DFT results

antiperovskite Sm₃TlC by r2SCAN => Sm 5d projected DOS at the Fermi level (states/eV per Sm atom) 0.17, Tl 6s projected DOS at the Fermi level (states/eV per Tl atom) 0.002, Tl 6p projected DOS at the Fermi level (states/eV per Tl atom) 0.12, C 2p projected DOS at the Fermi level (states/eV per C atom) 0.25
cubic zinc telluride, complex of a vacancy on the tellurium sublattice and hydrogen in an interstitial position by HSE06 (remark: v_Te–H_i can rearrange into a lower defect; shallow levels aren't counted) => most positive stable charge state 1 e
In₄Sn₃O₁₂ (space group P1̄) by HSE06 => computed Eg 2.83 eV; vs experiment: In4Sn3O12 (phase not stated): optical gap = 3.5 eV (film, 1e+21 carriers per cm³, 298 K, rough value, sputtered at room temperature, degenerate n-type, optical transmission)
KGaSiS4 (space group C2) by LMBJ (remark: doubtful) => mh* (harmonic average over directions) 3.687 m_e
BiXeF₉ (space group P1̄) by r²SCAN+rVV10 => stiffness coefficient c11 28.9 GPa, stiffness coefficient c12 16.1 GPa, stiffness coefficient c13 11.4 GPa, stiffness coefficient c22 40.9 GPa, stiffness coefficient c23 8.1 GPa, stiffness coefficient c33 35.3 GPa
SiOxNy glass (N/(N+O) = 0.52) by r²SCAN+rVV10 (remark: a learned potential made the glass; this method failed its lab check; its conductivities tend to be low) => Allen-Feldman thermal conductivity at 300 K 1.18 W m-1 K-1, coefficient of thermal diffusivity at 300 K 0.610 mm²/s
PdZnF₆ (space group R3̄) by G0W0+BSE => energy of the first bright exciton 3.756 eV
ErAl₃C₃ (space group P6₃/mmc), neutral vacancy on the aluminum sublattice (3-fold site), 42-atom host supercell, chemical potentials taken from the elemental phases by r2SCAN => formation energy 5.93 eV